r²SCAN run on BaNiCuZn (space group R3m) finished: volume per atom = 21.4 Å^3/atom
GGA-PBEsol run on S2Sc2Te (space group Immm), biaxial ε_∥ = +4.5%, (100) plane finished: computed minimum direct band gap = 1.050 eV
r²SCAN run on AlTiZr2 (space group Fm-3m) finished: imaginary part of the dielectric constant due to interband transitions at 3 eV = 19, imaginary part of the dielectric constant due to interband transitions at 5 eV = 7.4
r²SCAN run on GdInO4Rb2 (space group P-3m1) finished: θ_CW = -26 K
r²SCAN run on CoSc2Zn (space group Cmcm) finished: magnetization = 0.089 T, spin polarization P at the Fermi energy = 18 %
r²SCAN run on Ba2CaGe3Pd4 (space group P-4m2) finished: mean Bader atomic volume of barium = 25.4 Å3, mean Bader atomic volume of calcium = 13.6 Å3, mean Bader atomic volume of palladium = 23.3 Å3, mean Bader atomic volume of germanium = 21.5 Å3
r²SCAN run on In8Mg2Ni (space group P4/mmm), neutral point defect C_i, cell size N_atoms = 33 finished: displacement d_max of the most displaced host atom = 0.168 angstrom
r²SCAN run on AuNi4Y (space group F-43m) finished: bulk modulus K = 160 GPa
r²SCAN+U run on F4NiSn (space group P-1) finished: density = 5.24 g/cm³, energy above the convex hull of competing phases = 22 meV atom⁻¹
PBEsol+DMFT run on Sc6CrIr5 (space group Immm) finished: long-time d-shell moment in the paramagnet (maximum over sites) = 3.750 μ_B, max. instantaneous d moment = 3.923 μ_B
r²SCAN run on MgTi2V (space group P4/mmm) finished: volume per atom = 17.8 Å^3/atom
r²SCAN+rVV10 run on monolayer MoSe2 on a HfTe2 electrode finished: work of adhesion W_adh for rigid separation = 0.266 J/m2, equilibrium interlayer distance d_eq = 3.592 angstrom, contact work function = 4.883 eV, sheet-induced vacuum level shift = -0.019 eV
r²SCAN run on Pd2Al (space group Pnma) finished: second-order elastic constant C44 = 65.1 GPa, second-order elastic constant C55 = 37.7 GPa, second-order elastic constant C66 = 76.3 GPa
r²SCAN run on Ba2C2F3O6Y (space group Pbcn) finished: convex hull distance ΔE_hull = 0.0 meV atom⁻¹, cohesion energy = 6.13 eV atom⁻¹, density = 4.62 g/cm³
r²SCAN+U run on F6InK2V (space group P-1) finished: convex hull distance ΔE_hull = 71 meV atom⁻¹, density = 3.46 g/cm³
r²SCAN run on Al3Hf2Ru (space group R-3m), neutral point defect Al_Ru, cell size N_atoms = 24 finished: density of electronic states g(E) within roughly 0.4 eV on either side of the Fermi level = 0.633 states/eV per atom
r²SCAN with HSE06 band edges run on Al2Cu2S3Te (space group C2), point defect H_i finished: ZPL for capture of a valence-band hole (initial charge state -1) = 1.21 eV, lattice reorganization energy λ (h⁺ capture, initial q = -1) = 0.34 eV, classical hole capture barrier (q = -1) = 0.57 eV, peak photon energy emitted if hole capture by the -1 charge state is radiative = 0.87 eV
r²SCAN run on ScB6 (space group Pm-3m) finished: density = 2.73 g/cm³, energy above the convex hull of competing phases = 151 meV atom⁻¹, cohesion energy = 6.13 eV atom⁻¹, density of states at the Fermi energy = 0.18 per eV per atom
r²SCAN+rVV10 with HSE06 band edges run on AsGeSe (space group Pnna), point defect S_Se, growth conditions giving the lowest defect formation energy (remark: further charges may be stable) finished: formation energy with the Fermi level at midgap = 0.00 eV
r²SCAN+rVV10 run on MnRb2Se2 (space group Ibam), evaluated at temperature T = 300 K finished: a-axis lattice thermal conductivity of a single 100 nm grain = 0.74 W/mK, intragranular κ_lat along the b axis (grain size 100 nm) = 0.61 W/mK, lattice thermal conductivity κ_L of an individual 100 nm crystallite along the c axis = 1.4 W/mK
r²SCAN run on Ba3Lu2O6 (space group I4/mmm), O 1s core level, reference: IrO2, in space group 136 finished: binding energy below the valence band edge = 527.69 eV, BE shift = -2.31 eV, core-level shift in the initial-state approximation = -3.74 eV, BE shift due to core-hole screening = 1.43 eV
HSE run on AgLaSSe2Sr (space group Cmcm), point defect Zr_La (remark: further charges may be stable) finished: (0/+) thermodynamic transition level above the valence band edge = 1.91 eV, (0/+) thermodynamic transition level below the conduction band edge = 0.40 eV
r²SCAN run on AgCuZnZr (space group F-43m) finished: imaginary part of the dielectric constant due to interband transitions at 3 eV = 9.2, imaginary part of the dielectric constant due to interband transitions at 5 eV = 14
PBE+D3 run on zinc-blende ClCu finished: single-crystal elastic constant C33 = 63.5 GPa, single-crystal elastic constant C44 = 12.6 GPa, single-crystal elastic constant C66 = 12.6 GPa; vs experiment: C44 = 15.7 GPa (cubic ZnS structure)
r²SCAN run on CClEuO2 (space group C2/m) finished: zz component of the Eu electric-field-gradient tensor in its principal axis system = -4.78 ×10²¹ V/m², electric field gradient asymmetry η at the europium nucleus = 0.48, magnitude of C_Q(Eu) = 104 MHz, position of the highest-frequency peak in the europium NQR spectrum = 30.0 MHz, zz component of the C electric-field-gradient tensor in its principal axis system = 2.90 ×10²¹ V/m², electric field gradient asymmetry η at the carbon nucleus = 0.54
HSE run on Au7Pt2 (space group P-31m) finished: density of electronic states g(E) within roughly 0.2 eV on either side of the Fermi level = 0.310 states/eV per atom
r²SCAN run on Sr2Ge3Si (space group Fmmm) finished: CIE 1976 lightness = 71, CIE a* = 4, b* = -1, metric chroma C*_ab = 4
r²SCAN run on As2Pd8Sb (space group C2/m) finished: volume per atom = 16.2 Å^3/atom
GGA-PBEsol run on F2GaO6ScSe2 (space group Pm) finished: softest optical mode frequency at q = 0 (negative if unstable) = 43.82 cm⁻¹, direction-averaged optical dielectric constant = 3.605, zero-frequency electronic refractive index (directional average) = 1.899
r²SCAN run on Ni2AuGa2 (space group P4/mbm) finished: density of states at the Fermi energy including spin-orbit interaction = 0.40 per eV per atom
DFT-LDA run on ScSnTe (space group P4/nmm), biaxial ε_∥ = -0.5%, (001) plane finished: softest optical mode frequency at q = 0 (negative if unstable) = 35.43 cm⁻¹
r²SCAN+rVV10 run on AlF5In2 (space group I4mm) finished: shear modulus = 2.5 GPa, Young's modulus of elasticity = 7.2 GPa, Poisson's ratio σ = 0.43, density = 3.92 g/cm³, bulk modulus under hydrostatic loading = 16.1 GPa, universal elastic anisotropy index = 0.50